Simulation summary

r2SCAN+rVV10 predicts that In(HF2)F2 (C2/c) has a ΔE<sub>f</sub> of -2.38 eV per atom.
DFT-r2SCAN gives CaAgGa2 (Cmcm) a ΔE<sub>f</sub> of -0.42 eV per atom.
r2SCAN+rVV10 gives YInTe2 (C2/m) a ΔE<sub>f</sub> of -1.11 eV per atom.
DFT-r2SCAN gives Pb2HfO4 (P42/mbc) a ΔE<sub>f</sub> of -2.33 eV per atom.
DFT-PBEsol predicts that HT-TiPtGe (Pnma) has a ΔE<sub>f</sub> of -0.86 eV per atom.
DFT-r2SCAN predicts that ordered In<sub>0.5</sub>Ga<sub>0.5</sub>As<sub>0.25</sub>P<sub>0.75</sub> (C2, #5) has a ΔE<sub>f</sub> of -0.43 eV per atom.
DFT-r2SCAN gives ZrAuSn2 (P4/nmm) a ΔE<sub>f</sub> of -0.38 eV per atom.
PET-OMat-S (machine-learned potential) gives Ta<sub>2</sub>WGe<sub>2</sub> (tantalum tungsten germanide) (P4/mbm, #127) a ΔE<sub>f</sub> of -0.07 eV per atom.
DFT-r2SCAN gives Tl<sub>2</sub>Cu<sub>2</sub>PuS<sub>4</sub> (thallium copper plutonium sulfide) (C2/m, #12) a ΔE<sub>f</sub> of -0.92 eV per atom.
DFT-r2SCAN gives KTaAs<sub>2</sub> (potassium tantalum arsenide) (I-42d, #122) a ΔE<sub>f</sub> of -0.33 eV per atom.
rVV10 predicts that ZnMnSi (zinc manganese silicide) (P4/nmm, #129) (remark: not the ground state) has a ΔE<sub>f</sub> of -0.09 eV per atom.
DFT-r2SCAN gives Y<sub>2</sub>Pd<sub>6</sub>B (yttrium palladium boride) (Fm-3m, #225) a ΔE<sub>f</sub> of -0.84 eV per atom.